Calculated properties

Ca3NH (space group #156); r²SCAN; conventional cell volume: 103.4 Å³; number of atoms in the cell: 5